DFT results

compound	symmetry	theory	remark	result
aluminium tribromide	P2_1/c, No. 14	DFT (PBE)	it relaxed far from the starting structure	cell volume 756.6 Å³; number of atoms in the cell 16
Cd3Hg2S3Se2	R3m, No. 160	PET-MAD-S 1.6 (machine-learned potential)	-	unit cell volume (hexagonal axes) 811.5 Å³; number of formula units Z 3
AsCd2Ge2P3	C2, No. 5	PET-MAD-S 1.6 (machine-learned potential)	-	volume of the conventional unit cell 370.3 Å³; number of formula units Z 2; volume per atom 23.14 Å³
MgZnO2	P3m1	DFT-LDA	-	volume of the unit cell 45.54 Å³; number of atoms in the cell 4; volume per atom 11.38 Å³
BiVO4	C2	r2SCAN meta-GGA	-	unit cell volume 469.4 Å³; number of formula units Z 6
AlGa3N2P2	P3m1, No. 156	PET-MAD-S 1.6 (machine-learned potential)	-	unit cell volume 122.4 Å³; number of formula units Z 1
Zr5In4	I4/mmm	r2SCAN meta-GGA	-	conventional cell volume (Z = 2) 399.8 Å³
BaMgN2Na2O8	P-3, No. 147	MACE-MPA-0+D3(BJ) (machine-learned potential)	-	volume of the unit cell (Z = 1) 165.0 Å³; volume per atom 11.79 Å³
Ca3Cl2Cu2O4	I4/mmm, No. 139	DFT-LDA	-	cell volume V 293.6 Å³; number of atoms in the cell 22
Ag7AuSb2Sn2	Fmm2, No. 42	r2SCAN meta-GGA	-	unit-cell volume (48 atoms) 998.8 Å³
Al2GdLaO6	R32, No. 155	r2SCAN meta-GGA	-	volume of the conventional unit cell (hexagonal axes, 30 atoms) 318.9 Å³; volume per atom 10.63 Å³
Hf4Nb2O13	Ima2, No. 46	HSE06 hybrid DFT	-	unit-cell volume (Z = 4) 797.2 Å³
Cr2GdKO6	P4/mmm, No. 123	DFT (PBE)	-	conventional cell volume (10 atoms) 111.3 Å³; volume per atom 11.13 Å³
LaPb2Pd	P4/mmm, No. 123	optB88-vdW	-	unit cell volume (4 atoms) 109.1 Å³
AlGe	P-1, No. 2	r2SCAN meta-GGA	-	unit cell volume 84.68 Å³; number of atoms in the cell 4
Hf2O6SrZn	R3, No. 146	r2SCAN meta-GGA	-	cell volume (hexagonal axes, 30 atoms) 381.3 Å³